Calculated properties

formula	space group	system	functional	remark	result
Mn1 Pt2 Zr1	Pmmm, orthorhombic	ε_biax = +1% in the (001) plane	r²SCAN	not the ground state	D(E) averaged from about 0.4 eV below to about 0.4 eV above EF 0.731 states/eV per atom; highest spin moment of any atom 3.567 Bohr magnetons
As1 Ga4 N3	Pm, monoclinic	neutral missing Ga atom (site 2 of 4), supercell of 32 atoms	PBEsol	-	D(E) averaged from about 0.4 eV below to about 0.4 eV above EF 0.205 states/eV per atom
Mo3 S2 Se6 Ti1	P3m1, trigonal	-	r2SCAN+rVV10	-	D(E) averaged from about 0.4 eV below to about 0.4 eV above EF 0.129 states/eV per atom
AgCuAuI2Br2	P-4	2 + 2 superlattice	GFN1-xTB (tight binding)	doubtful: it relaxed to a cell whose proportions differ from the given one's by over 8%	D(E) averaged from about 0.4 eV below to about 0.4 eV above EF 1.429 states/eV per atom